{"compound": "LiRhAs", "space_group": "P6₃/mmc, no. 194", "method": "the learned potential PET-MAD, at its own relaxed structure and not DFT's", "volume V after geometry optimisation with a machine-learned force field [Å^3/atom]": 14.11, "formation energy from a machine learning potential at its own optimized geometries [eV atom⁻¹]": -0.564, "machine-learned force field energy above the hull of competing phases at MLFF-optimised geometries [meV per atom]": 140}
{"compound": "zircon (ZrSiO₄)", "system": "(110) surface plane, 9.3 Å film", "method": "LDA", "mean nearest-neighbour distance [Å]": 1.712, "geometric slab thickness excluding atomic radii [Å]": 8.824, "shortest nearest-neighbor distance [Å]": 1.618}
{"compound": "Y₆Se₅", "space_group": "C2/m, no. 12", "method": "PBEsol", "net magnetization [μB/atom]": 0.00}
{"compound": "Fe₂BrF₅", "space_group": "Cmmm, no. 65", "method": "r2SCAN+rVV10", "volumetric mass density [g/cm^3]": 3.33, "E_hull (compound itself excluded from the hull) [meV per atom]": 39, "atomization energy per atom [eV atom⁻¹]": 4.25}
{"compound": "TiCuSn", "space_group": "P6₃mc, no. 186", "method": "PBE", "volumetric mass density [g/cm^3]": 7.44, "E_hull (compound itself excluded from the hull) [meV per atom]": 12, "atomization energy per atom [eV atom⁻¹]": 4.21, "DOS at E_F [per eV per atom]": 0.51}
{"compound": "Mg4Pd7As6", "space_group": "Im-3m", "method": "PBE", "net magnetization [μB/atom]": 0.00}
{"compound": "KBa2NPo", "space_group": "Cmcm", "method": "HSE06", "calculated bandgap [eV]": 1.56}
{"compound": "Ce₂FeZn₆", "space_group": "Fm3̄m, no. 225", "method": "r2SCAN", "site magnetic moment (max.) [μ_B]": 2.71, "magnetization [T]": 0.00, "magnitude of the spin polarization at the Fermi level [%]": 0.0, "magnetic energy difference ΔE = E_other − E_FM (lowest-energy other order) [meV per magnetic atom]": -40}